crystal  space group  functional  remark  result
GeSiY  P6/mmm  PBEsol  -  cell volume (18 atoms) 357.2 Å³
Al₃IrZr₂  P6₃/mmc  r2SCAN  -  cell volume (Z = 2) 204.4 Å³
AlMnRh₂  P4/mmm  r2SCAN  -  cell volume 54.24 Å³; number of formula units Z 1
FrHgPo  Immm  r2SCAN+rVV10  -  cell volume 524.4 Å³; number of formula units Z 4; volume per atom 43.70 Å³
YbIr2Si2  I4/mmm  r2SCAN  -  cell volume (Z = 2) 163.4 Å³
OZn  P4/mmm  vdW-DF-C09  doubtful: it relaxed to a cell whose proportions differ from the given one's by over 8%  cell volume (Z = 1) 24.95 Å³; volume per atom 12.47 Å³
layered alpha-AlLiO₂  -  r2SCAN+rVV10  -  cell volume (hexagonal axes, Z = 3) 95.16 Å³; volume per atom 7.930 Å³
AsSbSn₂Te₅  P3m1  optB88-vdW  -  cell volume (9 atoms) 295.5 Å³; volume per atom 32.84 Å³
Li4SrSe2Br2  P4/mmm  PBE+D3(BJ)  -  cell volume (9 atoms) 221.8 Å³; volume per atom 24.64 Å³
AlLa₆Sb₂  P-62m  PET-OMAD-S (machine-learned potential)  -  cell volume 283.4 Å³; number of formula units Z 1
Ge₂N₃P  P2₁  optB88-vdW  doubtful: it relaxed to a cell whose proportions differ from the given one's by over 8%  cell volume 150.4 Å³; number of formula units Z 2
Ag₂LiS₃Sb  Cc  r2SCAN+rVV10  -  cell volume 597.5 Å³; number of formula units Z 4
InP  -  PET-OMAD-S (machine-learned potential)  -  cell volume (8 atoms) 203.4 Å³; volume per atom 25.42 Å³
TiTaC2  P63/mmc  r2SCAN  -  cell volume 84.96 Å³; number of atoms in the cell 8
GeHfRu₂  P4/mmm  PBE  -  cell volume (Z = 1) 62.03 Å³; volume per atom 15.51 Å³
Al₃Ba₂CaGe₃  P6₃/mmc  r2SCAN  -  cell volume (18 atoms) 477.7 Å³
CaNb₂O₆  Pnma  r2SCAN  -  cell volume (36 atoms) 447.1 Å³
CsCl-type LiPd  Pm-3m  r2SCAN  -  cell volume 25.92 Å³; number of atoms in the cell 2
CdO₃Si  P2₁/c  PBEsol  -  cell volume (60 atoms) 761.9 Å³
FeLa₄Sb₂Se₁₀  Pbcm  RPBE  -  cell volume (Z = 4) 1810 Å³
Cs2TlInO4  P2/m  MACE-MPA-0 (machine-learned potential)  -  cell volume (Z = 1) 146.9 Å³
Ag₂CdGeSe₄  Fmm2  PET-OMat-S (machine-learned potential)  -  cell volume (Z = 4) 875.0 Å³; volume per atom 27.34 Å³
As₂PSeSr₆  P2₁/c  r2SCAN+rVV10  -  cell volume (20 atoms) 674.6 Å³; volume per atom 33.73 Å³
BaCuLaS₂Se  Cmcm  HSE06  -  cell volume (Z = 4) 643.5 Å³